Computed values

Task: estimate the RPBE result for ScIn2Sn(111) surface in P4/mmm (remark: on (111), C nearest to In, O to In and Sc).
Answer: energy of CO2's fragments side by side in RPBE 0.10 eV